Computed values

CoIr6Ga5 (space group Immm, No. 71) was studied in r²SCAN, where its atomic volume equals 13.7 Å³ per atom.
AgHg5O6 (space group P-1, No. 2) was studied in r2SCAN+rVV10, where its calculated minimum vertical gap between the valence and conduction bands equals 0.57 eV and its calculated band gap with SOC equals 0.38 eV.